First-principles data

compound; symmetry; system; theory; interstitial helium binding energy [eV]; volume occupied by a single inserted He atom [Å³]; He-induced change in net cell magnetic moment (one atom added) [μ_B]
Zr8C4O3; C2/m; interstitial helium; DFT (r2SCAN); -2.75; 4.6; 0.00
KTi3Si3As3; Fmmm; interstitial helium; DFT (r2SCAN); -0.10; 1.7; 0.00